formula & symmetry & method & result \\
\hline
Pd2Cu7 & P-31m, trigonal & r2SCAN & ΔE_hull 47 meV per atom; cohesion energy 3.98 eV/atom; density of states at the Fermi level 0.32 per eV per atom; band-structure Sommerfeld coefficient γ_band 6.75 mJ/(mol K²); density ρ 9.82 g/cm³ \\
Sc3Pt2AuIn3 & P-62m, hexagonal & r2SCAN & ΔE_hull 2 meV per atom; cohesion energy 4.72 eV/atom; density of states at the Fermi level 0.39 per eV per atom; band-structure Sommerfeld coefficient γ_band 8.19 mJ/(mol K²); density ρ 10.04 g/cm³; ΔEf with SOC -0.940 eV/atom \\
BaLa(BO3)2 & R-3, rhombohedral & r2SCAN & ΔE_hull 126 meV per atom; cohesion energy 6.43 eV/atom; density of states at the Fermi level 0.64 per eV per atom; band-structure Sommerfeld coefficient γ_band 15.0 mJ/(mol K²); density ρ 4.18 g/cm³ \\
Y2Mg & Cmcm, orthorhombic & r2SCAN & ΔE_hull 8 meV per atom; cohesion energy 3.38 eV/atom; density of states at the Fermi level 1.00 per eV per atom; band-structure Sommerfeld coefficient γ_band 7.08 mJ/(mol K²); density ρ 3.80 g/cm³ \\